| Crystal | Symmetry | Theory | Result |
|---|---|---|---|
| Au2HfN2Zr5 | I4/mmm | MS-PBEl | volume of the unit cell 348.2 Å³; number of formula units Z 2; volume per atom 17.41 Å³ |
| Cu4VSeCl6 | F-43m | r2SCAN+U | volume of the unit cell 1143 Å³; number of formula units Z 4 |
| Cl6PuTh | R-3 | r2SCAN+rVV10 | volume of the unit cell (hexagonal axes) 733.2 Å³; number of atoms in the cell 24 |
| CaNi2P2 | I4/mmm | r2SCAN meta-GGA | volume of the unit cell (Z = 2) 140.8 Å³; volume per atom 14.08 Å³ |
| tellurium disulfide | P-3m1 | r2SCAN meta-GGA | volume of the unit cell (3 atoms) 77.58 Å³ |
| BaTlS6I | P-6m2 | DFT (PBEsol) | volume of the unit cell 268.5 Å³; number of formula units Z 1 |
| AgAu2CoIn2 | P3m1 | DFT (PBEsol) | volume of the unit cell (6 atoms) 101.6 Å³ |
| AlAsGaN | P3m1 | PET-OMat-S (machine-learned potential) | volume of the unit cell 66.12 Å³; number of formula units Z 1 |
| C6Si4VW | P3m1 | DFT (PBEsol) | volume of the unit cell 130.9 Å³; number of formula units Z 1; volume per atom 10.91 Å³ |
| Gd2Ge3Pd4Si | Amm2 | DFT (PBEsol) | volume of the unit cell 353.7 Å³; number of formula units Z 2; volume per atom 17.69 Å³ |
| H5PtRb3 | P4/mbm | r2SCAN meta-GGA | volume of the unit cell (Z = 2) 355.9 Å³; volume per atom 19.77 Å³ |
| Cu7Nb | Fm-3m | r2SCAN meta-GGA | volume of the unit cell (32 atoms) 404.3 Å³ |
| Ti2Mn3Si | P63/mmc | r2SCAN meta-GGA | volume of the unit cell (12 atoms) 160.2 Å³ |
| AgScSi | P-6m2 | r2SCAN meta-GGA | volume of the unit cell (Z = 1) 52.44 Å³ |
| CrNiP | Pnma | r2SCAN meta-GGA | volume of the unit cell 142.1 Å³; number of atoms in the cell 12; volume per atom 11.84 Å³ |
| BrCs2F2I | I4mm | PET-MAD-S 1.6 (machine-learned potential) | volume of the unit cell 394.1 Å³; number of atoms in the cell 12 |